AgF2 (space group Cmce) | r²SCAN shifted to the HSE06 gap | refractive index at long wavelengths: 2.12 | electronic permittivity: 4.51 | refractive index at 589 nm: 2.47 | birefringence at long wavelengths: 0.691 | birefringence at 589 nm: 1.106 | onset of direct absorption at 1 per μm: 2.74 eV
Sc4HfSb5 (space group Immm) | r²SCAN+rVV10 | states at Fermi level with spin-orbit coupling: 0.25 per eV per atom
Sc4FeAl3 (space group P4/mmm) | r2SCAN | shear modulus: 37.3 GPa | Young's modulus: 97.0 GPa | Poisson ratio: 0.30 | density: 3.54 g/cm³ | hydrostatic bulk modulus: 81.2 GPa | universal anisotropy index: 3.6
Rb3LaBi2Te6 (space group C2/m) | r²SCAN+rVV10 | energy above hull: 7 meV/atom | cohesive energy: 3.30 eV/atom | density: 5.59 g/cm³ | formation energy with spin-orbit coupling: -1.013 eV/atom
Sr2ZnSbBi (space group Pmmn) | PET-OMAD-S+D3(BJ) (machine-learned potential) | volume: 30.0 Å³/atom
MnFeCo4Ga2 (space group P4/mmm) | r2SCAN (remark: without LO-TO splitting) | highest zone-center phonon: 304 cm-1
Ca2Ir2AlSn3 (space group Cm) | r2SCAN | formation energy: -0.67 eV/atom
CuInO(PO4) (space group Pnma), calculated at 600 K | r2SCAN | median speed (heat carriers): 2.8 km/s
La3Pt3Ga8 (space group C2/m) | r2SCAN | absorption of a small sphere in water (400 to 700 nm): 14 μm²/μm³ | absorption of a small sphere in water (700 to 1350 nm): 4.1 μm²/μm³
Mg12Zn2In5 (space group C2/m) | r2SCAN | states at the Fermi level: 0.36 per eV per atom
Sr2SnI6 (space group C2/m), +3% (001) biaxial strain | PET-OMat-S+D3(BJ) (machine-learned potential) | lowest optical phonon at the zone centre (negative if imaginary): 16.71 cm⁻¹
Pnma Ru2Si(001) on P63/mmc GaSe(0001) | r²SCAN+rVV10 | shortest distance across: 2.64 Å | interface dipole: 0.576 eV
C18H13N5 (space group P-1) | r²SCAN+rVV10 | energy above hull: 294 meV/atom | cohesive energy: 5.25 eV/atom | density: 1.39 g/cm³
Ba2BiAsO2Te3 (space group Cm) | PBEsol | calculated smallest direct gap: 1.212 eV
TeSe5 (space group C2), Te vacancy | HSE06 (remark: From another starting structure this defect rearranged the whole cell, so a lower form exists, its energies are upper limits, and its levels may be wrong) | transition level above valence band (-1/-2): 0.70 eV | transition level below conduction band (-1/-2): 0.68 eV
Cu2BeO4 (space group Fd-3m), start: HSE06 | G0W0@HSE06 | band gap by G0W0 from HSE06: 2.50 eV | least direct gap within one spin by G0W0 from HSE06: 2.80 eV | splitting of the conduction edge between the spins by G0W0 from HSE06: 5.02 eV | splitting of the valence edge between the spins by G0W0 from HSE06: 0.00 eV